First-principles data

C12H22N10O8 (P-1) | r²SCAN+rVV10 | band gap pressure coefficient: -18.9 meV/GPa | theoretical hydrostatic deformation potential of the gap (dE_g/dlnV): 0.40 eV | theoretical V(∂Eg^dir/∂V): -0.14 eV | bulk modulus: 21.0 GPa